- GaPt$_{12}$Zn$_3$ [#123]: r2SCAN plasma frequency 5.10 eV, rms Fermi velocity 4.26 ×10⁵ m/s, resistivity times mean free path 8.85 ×10⁻¹⁶ Ω m², lowest plasma frequency 4.36 eV, highest plasma frequency 5.43 eV, resistivity times mean free path along best axis 7.92 ×10⁻¹⁶ Ω m²
- C$_2$S$_2$ScZr$_3$ [#156]: r2SCAN plasma frequency 3.15 eV, rms Fermi velocity 3.91 ×10⁵ m/s, resistivity times mean free path 20.4 ×10⁻¹⁶ Ω m², lowest plasma frequency 1.77 eV, highest plasma frequency 3.65 eV, resistivity times mean free path along best axis 15.8 ×10⁻¹⁶ Ω m²
- MoN$_2$V [#194]: r2SCAN plasma frequency 3.69 eV, rms Fermi velocity 3.72 ×10⁵ m/s, resistivity times mean free path 14.4 ×10⁻¹⁶ Ω m², lowest plasma frequency 3.19 eV, highest plasma frequency 3.91 eV, resistivity times mean free path along best axis 13.2 ×10⁻¹⁶ Ω m²
- B$_2$SnTa$_3$ [#194]: r2SCAN plasma frequency 4.36 eV, rms Fermi velocity 6.17 ×10⁵ m/s, resistivity times mean free path 18.5 ×10⁻¹⁶ Ω m², lowest plasma frequency 3.39 eV, highest plasma frequency 4.77 eV, resistivity times mean free path along best axis 15.6 ×10⁻¹⁶ Ω m²
- GeLa$_2$Si [#38]: r2SCAN plasma frequency 2.88 eV, rms Fermi velocity 3.57 ×10⁵ m/s, resistivity times mean free path 22.0 ×10⁻¹⁶ Ω m², lowest plasma frequency 2.48 eV, highest plasma frequency 3.29 eV, resistivity times mean free path along best axis 17.8 ×10⁻¹⁶ Ω m²
- Bi$_3$C$_3$Nb$_2$Zr$_4$ [#15]: r2SCAN plasma frequency 3.61 eV, rms Fermi velocity 4.24 ×10⁵ m/s, resistivity times mean free path 17.6 ×10⁻¹⁶ Ω m², lowest plasma frequency 2.69 eV, highest plasma frequency 4.11 eV, resistivity times mean free path along best axis 14.0 ×10⁻¹⁶ Ω m²
- tetragonal NbFePd6 [P4/mmm]: r2SCAN plasma frequency 2.10 eV, rms Fermi velocity 2.77 ×10⁵ m/s, resistivity times mean free path 34.8 ×10⁻¹⁶ Ω m², lowest plasma frequency 2.07 eV, highest plasma frequency 2.16 eV, resistivity times mean free path along best axis 29.7 ×10⁻¹⁶ Ω m²
- Cu$_2$HfIn$_2$Pt$_2$Zr [#115]: r2SCAN plasma frequency 3.36 eV, rms Fermi velocity 4.69 ×10⁵ m/s, resistivity times mean free path 21.5 ×10⁻¹⁶ Ω m², lowest plasma frequency 3.25 eV, highest plasma frequency 3.41 eV, resistivity times mean free path along best axis 20.9 ×10⁻¹⁶ Ω m²
- ZrAuZnGa [Pmmm]: r2SCAN plasma frequency 5.20 eV, rms Fermi velocity 6.41 ×10⁵ m/s, resistivity times mean free path 12.3 ×10⁻¹⁶ Ω m², lowest plasma frequency 4.97 eV, highest plasma frequency 5.45 eV, resistivity times mean free path along best axis 11.3 ×10⁻¹⁶ Ω m²
- half-Heusler CoMnSb [#216]: r2SCAN plasma frequency 3.70 eV, rms Fermi velocity 3.58 ×10⁵ m/s, resistivity times mean free path 13.8 ×10⁻¹⁶ Ω m², spin polarisation of current 70 %
- AuLa$_2$Te [#63]: r²SCAN+rVV10 plasma frequency 2.67 eV, rms Fermi velocity 3.32 ×10⁵ m/s, resistivity times mean free path 24.3 ×10⁻¹⁶ Ω m², lowest plasma frequency 2.02 eV, highest plasma frequency 2.97 eV, resistivity times mean free path along best axis 20.1 ×10⁻¹⁶ Ω m²
- MgZr$_3$ [#139]: r2SCAN plasma frequency 2.17 eV, rms Fermi velocity 2.38 ×10⁵ m/s, resistivity times mean free path 27.6 ×10⁻¹⁶ Ω m², lowest plasma frequency 2.08 eV, highest plasma frequency 2.21 eV, resistivity times mean free path along best axis 25.9 ×10⁻¹⁶ Ω m²
- ErPdTl [P-62m]: r2SCAN plasma frequency 3.60 eV, rms Fermi velocity 3.83 ×10⁵ m/s, resistivity times mean free path 17.8 ×10⁻¹⁶ Ω m², lowest plasma frequency 2.92 eV, highest plasma frequency 4.67 eV, resistivity times mean free path along best axis 10.1 ×10⁻¹⁶ Ω m²
- Cu$_4$Er$_3$Ge$_4$ [#71]: r2SCAN plasma frequency 3.23 eV, rms Fermi velocity 6.20 ×10⁵ m/s, resistivity times mean free path 30.7 ×10⁻¹⁶ Ω m², lowest plasma frequency 2.57 eV, highest plasma frequency 3.97 eV, resistivity times mean free path along best axis 22.1 ×10⁻¹⁶ Ω m²
- Y5RuRh4 [P4/mmm]: r2SCAN plasma frequency 4.17 eV, rms Fermi velocity 6.01 ×10⁵ m/s, resistivity times mean free path 18.6 ×10⁻¹⁶ Ω m², lowest plasma frequency 3.97 eV, highest plasma frequency 4.55 eV, resistivity times mean free path along best axis 18.4 ×10⁻¹⁶ Ω m²
- BaSrPd2 [Amm2]: r2SCAN plasma frequency 1.47 eV, rms Fermi velocity 4.30 ×10⁵ m/s, resistivity times mean free path 108 ×10⁻¹⁶ Ω m², lowest plasma frequency 1.04 eV, highest plasma frequency 1.96 eV, resistivity times mean free path along best axis 61.7 ×10⁻¹⁶ Ω m²